r2SCAN+SOC gives IrAgCu2 [P4/mmm] a unit cell volume of 54.66 Å³, a number of atoms in the cell of 4 and a volume per atom of 13.66 Å³.
r2SCAN+rVV10 predicts that C24H16N2 [Cm, No. 8] has a unit cell volume (Z = 2) of 776.2 Å³.
r²SCAN gives Rh3Cd2Ge [Cmmm, No. 65] a unit cell volume (Z = 2) of 185.2 Å³.
GGA-PBEsol gives PbZnTe2 [P3m1, No. 156] a unit cell volume (Z = 2) of 281.2 Å³.
PET-OMat-S+D3(BJ) (machine-learned potential) predicts that wolframite-type MgWO4 [P2/c, No. 13] has a unit cell volume (Z = 2) of 134.5 Å³.
GGA-PBEsol predicts that ScZrTe2 [P-6m2, No. 187] has a unit cell volume of 95.12 Å³ and a number of atoms in the cell of 4.
r2SCAN+D4 predicts that AlO(OH) [Pmn21] has a unit cell volume of 55.92 Å³, a number of atoms in the cell of 8 and a volume per atom of 6.990 Å³.
PET-OMat-S (machine-learned potential) gives Mg3ZnSn2Ge2N8 [P1, No. 1] a unit cell volume of 209.6 Å³, a number of formula units Z of 1 and a volume per atom of 13.10 Å³.
r2SCAN0 predicts that Cd2Hg2SSeTe2 [Amm2, No. 38] has a unit cell volume of 491.0 Å³, a number of formula units Z of 2 and a volume per atom of 30.69 Å³.
r²SCAN predicts that pyrochlore Bi2Pt2O7 has a unit cell volume (88 atoms) of 1133 Å³.
BEEF-vdW predicts that TiRu4Ge3 [I4/mmm, No. 139] has a unit cell volume of 225.8 Å³ and a number of formula units Z of 2.
rVV10 predicts that ZrPtS3Te [P3m1, No. 156] has a unit cell volume of 139.5 Å³ and a number of formula units Z of 1.
r²SCAN gives MgZnTe2 [Pmn2_1, No. 31] a unit cell volume of 247.8 Å³ and a number of formula units Z of 2.
DFT-LDA predicts that CaScCu2Al2 [P-3m1] has a unit cell volume of 108.4 Å³, a number of formula units Z of 1 and a volume per atom of 18.06 Å³.
r²SCAN predicts that La4Cu3ReO12 [P6_3/mmc, No. 194] has a unit cell volume (Z = 2) of 603.6 Å³.
MACE-MPA-0 (machine-learned potential) predicts that BiCuO2 [R-3m, No. 166] has a unit cell volume (hexagonal axes, 12 atoms) of 208.5 Å³.